- cubic V₆RuPd [Pm-3, cubic]: r2SCAN atomic volume 13.5 Å³/atom
- tetragonal Ti₄MoRh₃ [I4/mmm, tetragonal]: r2SCAN C11 311 GPa, C12 164 GPa, C13 133 GPa, C33 356 GPa, C44 70.6 GPa, C66 75.4 GPa
- orthorhombic Sr₂Y₂AgAuSe₆ [Amm2, orthorhombic]: MACE-MPA-0 (machine-learned potential) (remark: without LO-TO splitting) ω_max(Γ) 184 1/cm
- rhombohedral K₂RhTe₃O₁₂ [R-3m, rhombohedral]: r2SCAN effective hole mass parallel to the ab plane 4.8 m0, effective mass of holes in the c direction 1.4 m0
- marcasite-type FeSe2 [Pnnm]: PBEsol Fe spin magnetic moment ms 0.00 Bohr magnetons
- monoclinic Na₃Ca₂TcO₆ [C2/m, monoclinic]: r²SCAN shifted to the HSE06 gap calculated optical absorption onset relative to Eg 0.01 eV, direct absorption onset at α = 10 μm⁻¹ 1.82 eV, α at 589 nm (direct transitions only) 13 per μm, ideal solar conversion efficiency of a 0.5 micron thick PV cell without phonon-assisted absorption 14.0 %
- tetragonal MoRu₅Ga₄ [P4/mmm, tetragonal]: r2SCAN Fermi-level density of states 0.78 per eV per atom
- rhombohedral CoIrF₆ [R-3, rhombohedral]: HSE06 calculated Eg 1.92 eV
- monoclinic Li₂GaAlSi₂O₈·2H₂O [P2₁, monoclinic]: r2SCAN gallium electric field gradient (Vzz) -2.40 ×10²¹ V/m², EFG asymmetry parameter η at the Ga site 0.35, magnitude of CQ(Ga) 9.92 MHz, highest zero-field quadrupole resonance frequency of the Ga nuclei 5.06 MHz, aluminum electric field gradient (Vzz) -0.72 ×10²¹ V/m², EFG asymmetry parameter η at the Al site 0.38
- cubic NiO [Fm-3m, cubic]: r²SCAN+U+rVV10 maximum on-site magnetic moment 1.66 Bohr magnetons, μ_0M_s 0.00 T, lowest energy among non-FM spin configurations, referenced to FM -113 meV per magnetic atom [experiment: ordered moment 1.8 μB (rock salt, for Ni, approximate)]
- monoclinic K₅NaCe₂(SO₄)₆ [C2/m, monoclinic]: r²SCAN+U μ_0M_s 0.043 T
- monoclinic YAl₃N₄ [Cm, monoclinic]: r²SCAN, on the structure from HSE06, of the electrons alone, at long wavelengths r2SCAN refractive index 2.237, r2SCAN birefringence 0.073
- tetragonal TaNbNiPd [P4mm, tetragonal]: r2SCAN formation enthalpy -0.26 eV atom⁻¹
- WH2Br6 [C2/c]: r²SCAN+U+rVV10 energy above the convex hull 15 meV atom⁻¹, ρ_calc 4.63 g/cc
- ZrTiAg, (101) film, about 10 Å thick, with Au for the outermost Ag: optB88-vdW calculated Eg 0.00 eV
- monoclinic CdPuF₅ [C2/c, monoclinic]: r²SCAN shifted to the HSE06 gap direct absorption onset at α = 1 μm⁻¹ 3.38 eV, calculated optical absorption onset relative to Eg 0.26 eV, direct absorption onset at α = 10 μm⁻¹ 6.50 eV, α at 589 nm (direct transitions only) 0.00 per μm, ideal solar conversion efficiency of a 0.5 micron thick PV cell without phonon-assisted absorption 1.4 %